Simulation summary

At the PBEsol+DMFT level, Mn2Ni3 [C2/m] shows a coefficient of the T-linear term in the electronic heat capacity of 42.560 mJ/(mol K²).

According to r2SCAN, In2SrO4 [#227] has a heat capacity at 50 K and constant volume of 26.6 J/(mol K), a heat capacity at 100 K and constant volume of 65.8 J/(mol K), a heat capacity at 200 K and constant volume of 119.7 J/(mol K), a heat capacity at 298 K and constant volume of 144.2 J/(mol K), a heat capacity at 600 K and constant volume of 165.9 J/(mol K) and a heat capacity at 1000 K and constant volume of 171.5 J/(mol K).

At the r2SCAN level, Ni5Mn2Si [#55] shows an E above hull of 24 meV/atom, a cohesive energy (E_coh) of 4.65 eV/atom, a Fermi-level density of states of 0.33 per eV per atom, a γ_band of 6.24 mJ/(mol K²) and a crystallographic density Dx of 7.93 g/cm3.

According to r2SCAN, Ti2Te [#63] has an E above hull of 145 meV/atom, a cohesive energy (E_coh) of 4.33 eV/atom, a Fermi-level density of states of 0.60 per eV per atom, a γ_band of 4.26 mJ/(mol K²), a crystallographic density Dx of 6.78 g/cm3 and an E_form (SOC) of -0.438 eV/atom.

At the r2SCAN level, Zn3NiSc4 [#123] shows an E above hull of 4 meV/atom, a cohesive energy (E_coh) of 3.57 eV/atom, a Fermi-level density of states of 0.72 per eV per atom, a γ_band of 13.52 mJ/(mol K²) and a crystallographic density Dx of 5.10 g/cm3.

At the PET-OMAD-S (machine-learned potential) level, NiAs-type IrSn [P63/mmc] shows a third-law entropy at 298.15 K of 78.94 J/(mol K).

According to r2SCAN, quasi-harmonic to first order, at constant pressure, with the electrons' part, if any, ordered BaHf0.5Zr0.5O3 [#225] has a Cp(300 K) from r2SCAN of 105.0 J/(mol K).

According to r2SCAN+rVV10, Ca2N [#164] has an E above hull of 0.0 meV/atom, a cohesive energy (E_coh) of 4.00 eV/atom, a Fermi-level density of states of 0.25 per eV per atom, a γ_band of 1.80 mJ/(mol K²) and a crystallographic density Dx of 2.19 g/cm3.

At the r2SCAN level, OsGd3O7 [#38] shows a vibrational entropy S_vib at T = 50 K of 26 J/(mol K), a vibrational entropy S_vib at T = 100 K of 77 J/(mol K), a vibrational entropy S_vib at T = 200 K of 176 J/(mol K), a vibrational entropy S_vib at T = 298 K of 256 J/(mol K), a vibrational entropy S_vib at T = 600 K of 426 J/(mol K) and a vibrational entropy S_vib at T = 1000 K of 561 J/(mol K).

According to r2SCAN, GaMnCu2Se4 [#121] has a heat capacity at 50 K and constant volume of 68.8 J/(mol K), a heat capacity at 100 K and constant volume of 133.6 J/(mol K), a heat capacity at 200 K and constant volume of 178.4 J/(mol K), a heat capacity at 298 K and constant volume of 189.6 J/(mol K), a heat capacity at 600 K and constant volume of 196.8 J/(mol K) and a heat capacity at 1000 K and constant volume of 198.4 J/(mol K).

According to r2SCAN, MgNiPt6 [P4/mmm] has an E above hull of 16 meV/atom, a cohesive energy (E_coh) of 5.41 eV/atom, a Fermi-level density of states of 0.89 per eV per atom, a γ_band of 16.88 mJ/(mol K²), a crystallographic density Dx of 17.65 g/cm3 and an E_form (SOC) of -0.332 eV/atom.

According to r2SCAN, Rh2Ta [#62] has a heat capacity at 50 K and constant volume of 24.0 J/(mol K), a heat capacity at 100 K and constant volume of 52.2 J/(mol K), a heat capacity at 200 K and constant volume of 67.8 J/(mol K), a heat capacity at 298 K and constant volume of 71.7 J/(mol K), a heat capacity at 600 K and constant volume of 74.1 J/(mol K) and a heat capacity at 1000 K and constant volume of 74.4 J/(mol K).

According to r2SCAN+U, ZrMn2Ba3O9 [#194] has a vibrational entropy S_vib at T = 50 K of 22 J/(mol K), a vibrational entropy S_vib at T = 100 K of 84 J/(mol K), a vibrational entropy S_vib at T = 200 K of 212 J/(mol K), a vibrational entropy S_vib at T = 298 K of 320 J/(mol K), a vibrational entropy S_vib at T = 600 K of 549 J/(mol K) and a vibrational entropy S_vib at T = 1000 K of 734 J/(mol K).

At the PBEsol+DMFT level, a (010)-oriented surface of AuV [#11] (film 4.1 angstroms in thickness) shows a coefficient of the T-linear term in the electronic heat capacity of 3.278 mJ/(mol K²).

According to r2SCAN+rVV10, Sn4AuSb2 [#12] has an E above hull of 98 meV/atom, a cohesive energy (E_coh) of 3.28 eV/atom, a Fermi-level density of states of 0.34 per eV per atom, a γ_band of 5.60 mJ/(mol K²), a crystallographic density Dx of 7.58 g/cm3 and an E_form (SOC) of 0.039 eV/atom.

At the r2SCAN+rVV10 level, Ni2K2Se5 [#15] shows an E above hull of 96 meV/atom, a cohesive energy (E_coh) of 3.41 eV/atom, a Fermi-level density of states of 0.41 per eV per atom, a γ_band of 8.82 mJ/(mol K²) and a crystallographic density Dx of 4.57 g/cm3.

At the r2SCAN level, In4Pd2NiSr [#166] shows an E above hull of 82 meV/atom, a cohesive energy (E_coh) of 3.50 eV/atom, a Fermi-level density of states of 0.37 per eV per atom, a γ_band of 6.96 mJ/(mol K²) and a crystallographic density Dx of 7.81 g/cm3.

According to PBEsol+DMFT, CuNi [P-6m2] (1 + 1 superlattice) has a coefficient of the T-linear term in the electronic heat capacity of 7.688 mJ/(mol K²).

According to r2SCAN, TiPd8Cu2 [C2/m] has an E above hull of 20 meV/atom, a cohesive energy (E_coh) of 4.42 eV/atom, a Fermi-level density of states of 0.48 per eV per atom, a γ_band of 12.5 mJ/(mol K²) and a crystallographic density Dx of 10.81 g/cm3.

At the r2SCAN+U level, WCoSmNaO6 [#4] shows a heat capacity at 50 K and constant volume of 32 J/(mol K), a heat capacity at 100 K and constant volume of 88 J/(mol K), a heat capacity at 200 K and constant volume of 161 J/(mol K), a heat capacity at 298 K and constant volume of 196 J/(mol K), a heat capacity at 600 K and constant volume of 233 J/(mol K) and a heat capacity at 1000 K and constant volume of 243 J/(mol K).

At the r2SCAN+rVV10 level, glassy Si83N17 (2.543 g/cc) (remark: a learned potential made the glass) shows a vibrational entropy (300 K) of 2.14 k_B per atom and a zero-point vibrational energy (ZPVE) of 72.6 meV/atom.

According to r2SCAN, Sn4Pd3Ba2Ge [#115] has an E above hull of 43 meV/atom, a cohesive energy (E_coh) of 3.99 eV/atom, a Fermi-level density of states of 0.45 per eV per atom, a γ_band of 10.6 mJ/(mol K²), a crystallographic density Dx of 7.59 g/cm3 and an E_form (SOC) of -0.658 eV/atom.

According to r2SCAN, Pt2SrO4 [#2] has an E above hull of 0.0 meV/atom, a cohesive energy (E_coh) of 4.95 eV/atom, a Fermi-level density of states of 0.20 per eV per atom, a γ_band of 3.22 mJ/(mol K²), a crystallographic density Dx of 9.65 g/cm3 and an E_form (SOC) of -1.460 eV/atom.

At the r2SCAN level, ZnMg2O3 [#164] shows a vibrational entropy S_vib at T = 50 K of 2.4 J/(mol K), a vibrational entropy S_vib at T = 100 K of 15.6 J/(mol K), a vibrational entropy S_vib at T = 200 K of 58.8 J/(mol K), a vibrational entropy S_vib at T = 298 K of 99.6 J/(mol K), a vibrational entropy S_vib at T = 600 K of 190.8 J/(mol K) and a vibrational entropy S_vib at T = 1000 K of 264.0 J/(mol K).

According to PBEsol+DMFT at 600 K with a fixed double counting, CdCoDy4 [#216] (remark: 4f levels left out) has a minimum of the magnetic-ion character at the VBM and at the CBM (DMFT, 0 if gapless or if the gap is set by a wide band) of 0.00 % and an electronic heat capacity coefficient by DMFT of 12.84 mJ/(mol K²).

According to r2SCAN, Ca3Mg4Rh4 [Immm] has an E above hull of 92 meV/atom, a cohesive energy (E_coh) of 3.50 eV/atom, a Fermi-level density of states of 0.42 per eV per atom, a γ_band of 10.8 mJ/(mol K²) and a crystallographic density Dx of 4.65 g/cm3.

According to r2SCAN, Ga2Rh2MgLa [#164] has an E above hull of 1 meV/atom, a cohesive energy (E_coh) of 4.47 eV/atom, a Fermi-level density of states of 0.38 per eV per atom, a γ_band of 5.40 mJ/(mol K²) and a crystallographic density Dx of 7.39 g/cm3.

According to first-order quasi-harmonic phonons in HSE06 (with r2SCAN's k-mesh correction), AlB2 [#191] has an average linear thermal expansion coefficient at 300 K (HSE06) of 9.4 10⁻⁶/K, a HSE06 average coefficient of linear thermal expansion between 300 and 1000 K of 11.9 10⁻⁶/K, a Grüneisen γ (300 K, HSE06) of 1.68, a HSE06 thermal pressure coefficient at 300 K of 5.16 MPa/K, a Reuss bulk modulus BR at 300 K (HSE06) of 181.0 GPa and an isobaric molar heat capacity at 300 K using the HSE06 hybrid functional of 48.3 J/(mol K). As measured, it has a bulk modulus of 170 GPa and a heat capacity of 43.64 J/(mol K) (AlB2 type).

At the r2SCAN level, AuCuPd2 [#160] shows an E above hull of 56 meV/atom, a cohesive energy (E_coh) of 3.94 eV/atom, a Fermi-level density of states of 0.53 per eV per atom, a γ_band of 5.00 mJ/(mol K²), a crystallographic density Dx of 13.22 g/cm3 and an E_form (SOC) of -0.066 eV/atom.

At the PBEsol+DMFT level, SnNi5Se2 [#139] shows a coefficient of the T-linear term in the electronic heat capacity of 14.672 mJ/(mol K²).

According to r2SCAN, Ir2FeV [#123] has an E above hull of 42 meV/atom, a cohesive energy (E_coh) of 6.30 eV/atom, a Fermi-level density of states of 0.91 per eV per atom, a γ_band of 8.56 mJ/(mol K²), a crystallographic density Dx of 15.24 g/cm3 and an E_form (SOC) of -0.401 eV/atom.

According to PBEsol+DMFT, ReMnB8 [#10] (at the lattice parameters of MnFeB8) has a coefficient of the T-linear term in the electronic heat capacity of 14.87 mJ/(mol K²).